Measurements on TiCu4 (Pnma) find a melting point of 885 °C (β, incongruent, peritectic). Calculations on beta-TiCu4 with PET-MAD corrected by r2SCAN, by thermodynamic integration yield a ΔH_fus (DFT-corrected potential) of 69.5 kJ/mol, a volume change on melting (DFT-corrected potential) of 4.6 % and a T_m of 1229 K. With PET-OMat corrected by r2SCAN, by thermodynamic integration, we obtain for tetragonal SrPr2Sc2O7 (I4/mmm, #139) a ΔH_fus (DFT-corrected potential) of 264 kJ/mol, a volume change on melting (DFT-corrected potential) of 10.7 % and a T_m of 2111 K.